DFT results

Bi2AuSb2 (C2/m) / r2SCAN+rVV10 / R at λ = 450 nm 88 % / R at λ = 550 nm 89 % / R at λ = 633 nm 90 % / R at λ = 650 nm 90 %
BaAg2SiTe3Se (P1) / r2SCAN+rVV10 / valence-band separation Ev1 − Ev2 1.45 eV
Cs2MoBr2Cl4 (I4/mmm) / r2SCAN+U+rVV10 / electron DOS effective mass 4.1 m₀ / effective DOS Nc (T = 300 K) 2.1e+20 per cm³ / gap to the next-higher conduction band in the same spin channel 1.13 eV / effective mass of holes 4.7 m₀ / hole DOS mass mdh 6.6 m₀ / effective valence band density of states (300 K) 4.2e+20 per cm³
RuNi3Ge2 (Pmc2_1), Mössbauer hyperfine parameters of 99Ru / r²SCAN / isomer shift at Ru nuclei with respect to a metallic Ru absorber -0.60 mm/s / Mössbauer quadrupole coupling of ruthenium -0.15 mm/s / electric field gradient Vzz at Ru -1.98 ×10²¹ V/m² / Ru quadrupolar asymmetry parameter ηQ 0.93
Al2Ni2Si (P-3m1) / r²SCAN / shear modulus 104 GPa / Young modulus 258 GPa / negative ratio of transverse to axial strain 0.24 / ρ 5.13 g/cc / bulk modulus B 164 GPa / universal anisotropy factor AU 0.17
C2H6CdO6 (P2_1/c) / HSE06 / calculated bandgap 6.56 eV
Pb2PtRb (Cmcm) / r²SCAN / unscreened Drude plasma frequency ħω_p 3.44 eV / minimum unscreened plasma energy over polarizations 2.47 eV / lowest plasmon frequency 9.79 eV / solar absorptivity of the opaque material 53 % / luminous transmittance of a 10 nm thick film 33 % / hyperbolic bandwidth 0.00 eV
YAu4Al8Si (I4/mmm) / r²SCAN / unscreened Drude plasma frequency ħω_p 4.43 eV / minimum unscreened plasma energy over polarizations 3.59 eV / lowest plasmon frequency 15.72 eV / solar absorptivity of the opaque material 41 % / luminous transmittance of a 10 nm thick film 32 % / hyperbolic bandwidth 0.00 eV
RhGeTe (Pbca), point defect Va_{Rh} / r2SCAN with HSE06 band edges / N_unpaired (q = +1) 0.00 / N_unpaired (q = 0) 1
GaCdPd10As2 (Pmmm) / r²SCAN / lattice parameter a 3.981 Å / lattice constant b 6.985 Å / cell length c 7.971 Å / ρ 10.46 g/cc / mean distance to the closest neighbouring atom 2.569 Å / shortest Cd–neighbor distance in the first coordination shell 2.822 Å
P21/m PbTi3O7(001) on Fd-3m C(111) / r2SCAN+rVV10 with HSE06 band edges / conduction band lineup (PbTi3O7 measured from C) -2.71 eV
GaN, Fe interstitial migration, q = +1, unpaired electrons: 3 / RPA+ on r2SCAN's orbitals (remark: this method missed its lab check) / E_mig (within the (0 0 1) plane) 0.86 eV